r2SCAN predicts that CaZnO₂ in #62 has a unit-cell volume (Z = 4) of 190.2 Å³ and a volume per atom of 11.89 Å³. r²SCANh predicts that Ag4Ir3V(SO4)8 in P-1 has a unit cell volume of 604.8 Å³ and a number of atoms in the cell of 48. r2SCAN predicts that Ag₂HgSiO₄ in #31 has a cell volume of 228.6 Å³ and a number of formula units Z of 2. MS-PBEl predicts that PbHg₂SSe₂ in #156 has a unit cell volume of 147.4 Å³, a number of formula units Z of 1 and a volume per atom of 24.57 Å³. LDA gives YAl₃N₄ in #221 a unit cell volume (Z = 1) of 80.69 Å³ and a volume per atom of 10.09 Å³. vdW-DF3-opt1 predicts that RuAgZn₂ in #123 has a volume of the conventional unit cell of 56.16 Å³ and a number of atoms in the cell of 4. PBEsol gives HfMnPtRh in F-43m a cell volume V (Z = 4) of 251.6 Å³ and a volume per atom of 15.73 Å³. PET-OMAD-S (machine-learned potential) gives TiCuAl in Immm a unit cell volume of 170.8 Å³ and a number of atoms in the cell of 12.